Calculated properties

compound & symmetry & functional & result \\
\hline
OsOCl3 & P4_2/mnm & r2SCAN+rVV10 shifted to the HSE06 gap & refractive index at 589 nm (across c) 2.60; refractive index at 589 nm (along c) 12.04 \\
intermetallic LaMgIr & Pnma & r²SCAN & plasma frequency 3.28 eV; rms Fermi velocity 4.32 ×10⁵ m/s; resistivity times mean free path 21.8 ×10⁻¹⁶ Ω m²; lowest plasma frequency 2.85 eV; highest plasma frequency 3.56 eV; resistivity times mean free path along best axis 17.1 ×10⁻¹⁶ Ω m² \\